Computed values

BaV2SiO8 (C2/m, monoclinic)
functional: DFT-r2SCAN
electron mass (along b): 1.9 m_e
electron mass (at 4° from the normal to the bc plane): 3.4 m_e
electron mass (at 4° from c): 6.8 m_e

TlCaScCl6 (P-31c, trigonal)
functional: r2SCAN+rVV10
electron mass (in the ab plane): 4.3 m_e
electron mass (along c): 2.9 m_e

KV2O4(SeO3) (Pnma, orthorhombic)
functional: r2SCAN+U
electron mass (along b): 4.1 m_e
electron mass (along c): 7.2 m_e
electron mass (along a): 15 m_e

ThAl4C4 (I4/m)
functional: DFT-r2SCAN
electron mass (in the ab plane): 0.63 m_e
electron mass (along c): 0.37 m_e

LiSmW2O8 (P-1)
functional: DFT-r2SCAN
electron mass (at 13° from a): 3.8 m_e
electron mass (at 13° from the normal to the ab plane): 5.4 m_e
electron mass (at 19° from the normal to the ac plane): 19 m_e

BaCuF4 (Cmc21, orthorhombic)
functional: DFT-r2SCAN
electron mass (along c): 2.5 m_e

NaCu2(SO4)2(OH)·H2O (Cm, monoclinic)
functional: DFT-r2SCAN
electron mass (along b): 11 m_e
electron mass (at 7° from a): 50 m_e

AlB12C2 (Cm, monoclinic)
functional: DFT-r2SCAN
electron mass (at 24° from the normal to the ab plane): 0.57 m_e
electron mass (at 24° from a): 0.96 m_e
electron mass (along b): 1.3 m_e

SrZnSbF (P4/nmm)
functional: DFT-r2SCAN
electron mass (in the ab plane): 0.12 m_e
electron mass (along c): 7.4 m_e

C40 CrSi2
functional: DFT-r2SCAN
electron mass (in the ab plane): 0.89 m_e
electron mass (along c): 1.6 m_e
expt.: electron mass 12 m_e (C40, density-of-states), electron mass 7 m_e (C40, density-of-states, approximate)

AgGaCr2O8 (P-3)
functional: DFT-r2SCAN
electron mass (in the ab plane): 3.2 m_e
electron mass (along c): 5.4 m_e

Mg2HF3 (Amm2)
functional: DFT-r2SCAN
electron mass (along a): 0.36 m_e
electron mass (along b): 1.0 m_e
electron mass (along c): 1.2 m_e

C32H34N4O6 (P-1, triclinic)
functional: r2SCAN+rVV10
electron mass (along a): 0.69 m_e
electron mass (at 11° from the normal to the ac plane): 26 m_e

Pb13O10Br6 (C2/c)
functional: DFT-r2SCAN
electron mass (at 16° from a): 0.44 m_e
electron mass (along b): 0.48 m_e
electron mass (at 16° from the normal to the ab plane): 0.61 m_e

SnS2 (R-3m, rhombohedral)
functional: r2SCAN+rVV10
electron mass (in the ab plane): 0.40 m_e
electron mass (along c): 1.7 m_e

BaThSb2 (R-3m, rhombohedral)
functional: r2SCAN+rVV10
electron mass (in the ab plane): 0.24 m_e
electron mass (along c): 0.25 m_e

CdFe2I2Br6 (P-3, trigonal)
functional: r2SCAN+U+rVV10
electron mass (in the ab plane): 22 m_e
electron mass (along c): 35 m_e

AgScP2O7 (P21/c, monoclinic)
functional: DFT-r2SCAN
electron mass (at 7° from a): 0.55 m_e
electron mass (along b): 0.70 m_e
electron mass (at 7° from the normal to the ab plane): 0.74 m_e

C4H18B12 (C2/c, monoclinic)
functional: r2SCAN+rVV10
electron mass (along c): 5.6 m_e
electron mass (along b): 9.4 m_e
electron mass (normal to the bc plane): 14 m_e

NaNdMo2O8 (I-4, tetragonal)
functional: DFT-r2SCAN
electron mass (in the ab plane): 1.6 m_e
electron mass (along c): 35 m_e

C18H14N2O4S (P-1)
functional: r2SCAN+rVV10
electron mass (at 14° from c): 1.8 m_e
electron mass (at 18° from [1−10]): 3.0 m_e
electron mass (at 16° from [110]): 21 m_e

PbMg(SO4)2 (C2/m, monoclinic)
functional: DFT-r2SCAN
electron mass (along b): 1.2 m_e
electron mass (at 7° from [10−1]): 1.4 m_e
electron mass (along [101]): 1.8 m_e

C10H13NO4 (P-1, triclinic)
functional: r2SCAN+rVV10
electron mass (at 13° from the normal to the bc plane): 0.90 m_e
electron mass (at 18° from b): 4.8 m_e
electron mass (at 16° from the normal to the ab plane): 8.5 m_e

AgAuH2F8 (C2/m, monoclinic)
functional: r2SCAN+rVV10
electron mass (along c): 1.1 m_e
electron mass (along b): 3.0 m_e

Li2Fe2Mo3O12 (Pbcn)
functional: r2SCAN+U
electron mass (along b): 7.2 m_e
electron mass (along c): 14 m_e
electron mass (along a): 17 m_e

C20H16MnN6O10 (P-1, triclinic)
functional: r2SCAN+rVV10
electron mass (at 3° from c): 4.7 m_e
electron mass (at 7° from a): 8.8 m_e
electron mass (normal to the ac plane): 33 m_e

LiMg2AlS4 (Pmn21)
functional: DFT-r2SCAN
electron mass (along c): 0.31 m_e
electron mass (along a): 0.32 m_e
electron mass (along b): 0.32 m_e

K2PrBiS4 (P2/m, monoclinic)
functional: r2SCAN+rVV10
electron mass (along b): 0.21 m_e
electron mass (at 3° from the normal to the bc plane): 0.87 m_e
electron mass (at 3° from c): 2.1 m_e

Mn3O4 (I41/amd, tetragonal)
functional: r2SCAN+U
electron mass (in the ab plane): 1.0 m_e
electron mass (along c): 6.5 m_e

CaI2·6H2O (P321, trigonal)
functional: r2SCAN+rVV10
electron mass (in the ab plane): 0.37 m_e
electron mass (along c): 0.43 m_e

RbK2Au3Sb2 (R-3m, rhombohedral)
functional: r2SCAN+rVV10
electron mass (in the ab plane): 0.16 m_e
electron mass (along c): 1.4 m_e

Cr2O3 (R-3c, rhombohedral)
functional: r2SCAN+U
electron mass (in the ab plane): 2.8 m_e
electron mass (along c): 3.1 m_e